We ran r²SCAN+U on Sr2EuAsCl3 (P4/mmm) and found that its average spin moment m<sub>s</sub> per Eu site including the moments it induces is 6.98 μB.
We ran HSEsol on LaV<sub>3</sub>O<sub>9</sub> (C222<sub>1</sub>) and found that its calculated minimum vertical gap between the valence and conduction bands is 4.33 eV, its mass density is 3.50 g/cm³ and its E<sub>compound</sub> − E<sub>competing</sub> phases is 32 meV atom⁻¹.
We ran r²SCAN+rVV10 on La<sub>2</sub>AsTe (R-3m) and found that its L* is 59, its color coordinate a* is -6, its b* (CIELAB color) is -3 and its chroma in the CIE L*a*b* colour space is 7.
When silver hexafluorotantalate (AgTaF<sub>6</sub>) (P4<sub>2</sub>/mcm) is calculated with HSE06, the calculated minimum vertical gap between the valence and conduction bands is 5.56 eV, the calculated E<sub>g</sub>^SOC is 5.40 eV and the calculated direct band gap with SOC is 5.42 eV.
When Ni<sub>5</sub>As (Cmmm) is calculated with r2SCAN, the free-carrier plasma frequency is 4.11 eV, the rms electron group velocity at E<sub>F</sub> is 2.57 ×10⁵ m/s, the ρ<sub>0</sub> × λ is 9.70 ×10⁻¹⁶ Ω m², the minimum unscreened plasma frequency is 3.74 eV, the highest plasma frequency ω<sub>p</sub> in any direction is 4.61 eV and the resistivity–mean free path product along the best axis is 7.74 ×10⁻¹⁶ Ω m².
We ran r²SCAN+rVV10 on hexagonal vanadium diboride (10-11)/rhombohedral RbErS<sub>2</sub>(10-14) (remark: this method failed a lab check: work of separation) and found that its ideal work of separation is 0.971 J/m^2.
When BiMgVO<sub>5</sub> (P2<sub>1</sub>/c) is calculated with r²SCAN shifted to the HSE06 gap, the threshold energy for direct absorption of 1 per micrometer is 4.44 eV, the calculated absorption onset relative to the band gap is 0.04 eV, the threshold energy for direct absorption of 10 per micrometer is 4.48 eV, the optical absorption coefficient for vertical transitions at a wavelength of 589 nm is 0.00 per μm and the theoretical maximum power conversion efficiency of a 0.5 μm thick solar cell from direct absorption is 0.0 %.
We ran r²SCAN+rVV10 on orthorhombic ZrGeTe<sub>4</sub>(010)/tetragonal AlInP<sub>2</sub>(100) [zincblende (110)] and found that its ideal work of separation is 0.362 J/m^2, its shortest distance across the interface is 2.95 Å and its interface dipole (ID) is -0.751 eV.